DFT results

- CsF4V (space group P2/c): DFT-HSE06 computed band gap 3.63 eV
- Ca3Sn4Te8 (space group C2/m): DFT-HSE06 computed band gap 0.00 eV
- Cu2Na2Se4U (space group C2/m): DFT-HSE06 computed band gap 1.74 eV
- CaCu2S4Si (space group I-42m): rSCAN computed band gap 2.11 eV